Q: What does r²SCAN give for tetragonal Ca$_{2}$NbO$_{4}$ (No. 139)?
A: The lowest optical phonon at the zone centre (negative if imaginary) is -53.66 cm⁻¹.

Q: What does PBEsol give for Al2BAs2Sb (Imm2)?
A: The lowest optical phonon at the zone centre (negative if imaginary) is 90.80 cm⁻¹, the mean electronic relative permittivity is 11.39, the mean lattice thermal conductivity at 300 K is 51.32 W/(m K), the mean lattice thermal conductivity at 300 K with a single isotope of each element is 52.46 W/(m K) and the long-wavelength refractive index (mean over directions) is 3.375.

Task: estimate the vdW-DF3-opt2 result for cubic CsBaHgSb (No. 216).
Answer: lowest optical phonon at the zone centre (negative if imaginary) 42.32 cm⁻¹

Q: What does HSE06 give for Cd4SSe3 (Pm) (+0.8% biaxial strain in the (001) plane)?
A: The lowest optical phonon at the zone centre (negative if imaginary) is 38.53 cm⁻¹.

Q: What does PET-OMAD-S (machine-learned potential) give for HfPbK2Te4 (#10) (at p = 1 GPa)?
A: The lowest optical phonon at the zone centre (negative if imaginary) is 33.52 cm⁻¹.

Q: What does PBEsol give for monoclinic CdHgSeTe (No. 6)?
A: The lowest optical phonon at the zone centre (negative if imaginary) is 20.79 cm⁻¹.

Task: estimate the PBEsol result for orthorhombic PbLaNaSeTe$_{2}$ (No. 63).
Answer: lowest optical phonon at the zone centre (negative if imaginary) -34.07 cm⁻¹

Task: estimate the GFN1-xTB (tight binding) result for zinc blende SiC (-0.5% (111) biaxial strain).
Answer: lowest optical phonon at the zone centre (negative if imaginary) 691.3 cm⁻¹

Task: estimate the r²SCAN result for Zr3AgZn2 (P4/mmm) (-0.8% biaxial strain in the (001) plane).
Answer: lowest optical phonon at the zone centre (negative if imaginary) 79.01 cm⁻¹

Q: What does r²SCAN give for monoclinic CaH$_{4}$S$_{2}$Br$_{2}$ (No. 12)?
A: The lowest optical phonon at the zone centre (negative if imaginary) is -253.3 cm⁻¹.

Q: What does MACE-MPA-0 (machine-learned potential) give for rhombohedral Ca$_{2}$PtNiO$_{6}$ (No. 148)?
A: The lowest optical phonon at the zone centre (negative if imaginary) is -62.25 cm⁻¹.

Task: estimate the HSE12s result for tetragonal ZrNi$_{2}$Si$_{2}$ (No. 139) (-2.25% (110) biaxial strain).
Answer: lowest optical phonon at the zone centre (negative if imaginary) 168.0 cm⁻¹

Task: estimate the HSE12s result for monoclinic RbLiI$_{2}$O$_{6}$ (No. 6).
Answer: lowest optical phonon at the zone centre (negative if imaginary) 43.02 cm⁻¹

Q: What does PBEsol give for trigonal Hg$_{3}$Se$_{2}$Te (No. 156)?
A: The lowest optical phonon at the zone centre (negative if imaginary) is 19.51 cm⁻¹.

Q: What does PBEsol give for trigonal GeSi$_{6}$C (No. 156) (+1.5% (0001) biaxial strain)?
A: The lowest optical phonon at the zone centre (negative if imaginary) is 62.20 cm⁻¹.

Q: What does WC give for orthorhombic CsAg$_{2}$Cl$_{3}$ (No. 71)?
A: The lowest optical phonon at the zone centre (negative if imaginary) is 29.38 cm⁻¹.